r2SCAN meta-GGA predicts that orthorhombic LaRhB in No. 38 has a magnetic moment per atom of 0.00 μB/atom.
r2SCAN meta-GGA gives MnFe in Imma a magnetic moment per atom of 0.00 μB/atom.
r2SCAN+rVV10 predicts that tetragonal AgInZrTe4 in No. 129 has a magnetic moment per atom of 0.00 μB/atom.
r2SCAN meta-GGA predicts that hexagonal LaAl12O19 in No. 186 has a magnetic moment per atom of 0.02 μB/atom.
LAK gives cubic Hf2FeIr in No. 225 a magnetic moment per atom of 0.24 μB/atom.
HSE12s gives monoclinic Ta2Nb3Fe in No. 8 a magnetic moment per atom of 0.21 μB/atom.
LDA (VWN) gives tetragonal SrCaRu2O6 in No. 123 a magnetic moment per atom of 0.27 μB/atom.
r2SCAN meta-GGA predicts that rhombohedral RbLiSi2Te3 in No. 161 has a magnetic moment per atom of 0.00 μB/atom.
r2SCANh gives Tb3Ga5O12 in Ia-3d a magnetic moment per atom of 0.90 μB/atom.
r2SCAN meta-GGA predicts that hexagonal BaYO(BO3) in No. 187 has a magnetic moment per atom of 0.00 μB/atom.
r2SCAN meta-GGA predicts that Mn2Fe7 in P-3m1 has a magnetic moment per atom of 2.91 μB/atom.
r2SCAN meta-GGA gives monoclinic Pd5Cu in No. 12 a magnetic moment per atom of 0.23 μB/atom.
r2SCAN+U gives MnF2 in Pa-3 a magnetic moment per atom of 0.00 μB/atom.
AM05 gives tetragonal Rh4Co in No. 87 (remark: doubtful: the run may have ended in a false, metastable or unconverged electronic or spin state) a magnetic moment per atom of 0.00 μB/atom.
r2SCAN meta-GGA gives cubic Cs2RbCdF6 in No. 225 a magnetic moment per atom of 0.10 μB/atom.
DFT (PBEsol) gives trigonal PdRu6Sn4 in No. 156 a magnetic moment per atom of 0.12 μB/atom.